DFT results

## ScNbSb (I4/mmm)
r2SCAN results
volume per atom: 21.2 Å³/atom

## Ag7Ga (Fmmm)
HSE06 results
volume per atom: 17.5 Å³/atom